Simulation summary

Task: estimate the r2SCAN result for VCr2AlC2 (space group P63/mmc).
Answer: formation enthalpy -0.30 eV/atom

Q: What does r2SCAN give for PrPd2Sn (space group Fm-3m)?
A: The formation enthalpy is -0.78 eV/atom.